Computed values

| Compound | Symmetry | Functional | Result |
|---|---|---|---|
| FeS (iron sulfide) | No. 160 | r2SCAN | unit cell volume (hexagonal axes, 18 atoms) 295.7 Å³; volume per atom 16.43 Å³ |
| ZrTa2Mo6 intermetallic | No. 162 | PET-OMat-S (machine-learned potential) | conventional cell volume 151.5 Å³; number of atoms in the cell 9 |
| Fe3B2 | P4/mbm | PBEsol | unit cell volume 83.73 Å³; number of atoms in the cell 10; volume per atom 8.373 Å³ |
| Fe5Pd | P4/mmm | r2SCAN | cell volume V (12 atoms) 149.4 Å³ |